Simulation summary

| compound | symmetry | functional | E_form [eV atom⁻¹] |
|---|---|---|---|
| cubic rubidium lithium dysprosium bromide Rb2LiDyBr6 | Fm-3m | r2SCAN+rVV10 | -2.03 |